{"compound": "trigonal Be3Hg3SeTe5", "space_group": "P3m1, no. 156", "method": "MACE-MPA-0 (machine-learned potential)", "cell volume V (12 atoms) [Å³]": 341.4}
{"compound": "monoclinic SnGe2SSe5", "space_group": "Cm, no. 8", "method": "r²SCAN+D3(BJ)", "cell volume V [Å³]": 424.4, "number of atoms in the cell": 18, "volume per atom [Å³]": 23.58}
{"compound": "monoclinic Y8Ti4Sn3GeO28", "space_group": "P2/m, no. 10", "method": "r²SCANh", "cell volume V [Å³]": 524.9, "number of atoms in the cell": 44}
{"compound": "Zn2SeTe", "space_group": "P3m1", "method": "PET-OMat-S+D3(BJ) (machine-learned potential)", "cell volume V [Å³]": 101.8, "number of formula units Z": 1}
{"compound": "rhombohedral GaAlPSb", "space_group": "R3m, no. 160", "method": "PBEsol", "cell volume V (hexagonal axes) [Å³]": 294.7, "number of formula units Z": 3}
{"compound": "tetragonal MgPt2Zn", "space_group": "P4/mmm, no. 123", "method": "r2SCAN", "cell volume V [Å³]": 58.77, "number of atoms in the cell": 4, "volume per atom [Å³]": 14.69}
{"compound": "NiS3", "space_group": "P21", "method": "PBE", "cell volume V [Å³]": 382.2, "number of atoms in the cell": 16, "volume per atom [Å³]": 23.89}
{"compound": "monoclinic GaAl2BN4", "space_group": "Pm, no. 6", "method": "r2SCAN", "cell volume V [Å³]": 75.63, "number of atoms in the cell": 8}
{"compound": "monoclinic barium cerium niobate", "space_group": "C2/m, no. 12", "method": "r²SCAN+U", "cell volume V [Å³]": 319.6, "number of atoms in the cell": 20}
{"compound": "orthorhombic Cs5Rb6NaO12", "space_group": "Pmm2, no. 25", "method": "r2SCAN", "cell volume V (24 atoms) [Å³]": 567.0}
{"compound": "B3 aluminum monophosphide", "method": "PBEsol", "cell volume V (8 atoms) [Å³]": 164.3}
{"compound": "CsNbB2O6", "space_group": "Pmn21", "method": "rVV10", "cell volume V (Z = 2) [Å³]": 297.8}
{"compound": "tetragonal tin(II) tungstate", "space_group": "I41md, no. 109", "method": "r2SCAN", "cell volume V (Z = 4) [Å³]": 288.1}
{"compound": "triclinic Sr11CaCo6Si12O42", "space_group": "P1, no. 1", "method": "r²SCAN+U", "cell volume V (72 atoms) [Å³]": 993.6}
{"compound": "orthorhombic NbCr3", "space_group": "Immm, no. 71", "method": "r2SCAN", "cell volume V (Z = 2) [Å³]": 104.4, "volume per atom [Å³]": 13.05}
{"compound": "Mg3(AsO4)2", "space_group": "P21/c", "method": "r2SCAN", "cell volume V [Å³]": 344.0, "number of formula units Z": 2}
{"compound": "hexagonal SnGe", "space_group": "P63mc, no. 186", "method": "PBEsol", "cell volume V [Å³]": 228.4, "number of atoms in the cell": 8}
{"compound": "orthorhombic hafnium monoboride", "space_group": "Cmcm, no. 63", "method": "r²SCAN+rVV10", "cell volume V [Å³]": 102.6, "number of formula units Z": 4}
{"compound": "full-Heusler Na2TlSb", "method": "HSE06", "cell volume V (Z = 4) [Å³]": 432.0}
{"compound": "cubic potassium chlorostannate", "space_group": "Fm-3m, no. 225", "method": "r²SCAN+rVV10", "cell volume V (36 atoms) [Å³]": 965.2}
{"compound": "orthorhombic LiAg3Pd2H4", "space_group": "Amm2, no. 38", "method": "r2SCAN", "cell volume V (Z = 2) [Å³]": 224.3}
{"compound": "orthorhombic SnCd3Se3Te", "space_group": "Pmmm, no. 47", "method": "LDA", "cell volume V [Å³]": 190.2, "number of atoms in the cell": 8}
{"compound": "trigonal CoNiAlSi2", "space_group": "P3m1, no. 156", "method": "r2SCAN", "cell volume V (5 atoms) [Å³]": 61.00}
{"compound": "orthorhombic Zr2VGe6", "space_group": "C222, no. 21", "method": "r2SCAN", "cell volume V [Å³]": 304.5, "number of atoms in the cell": 18}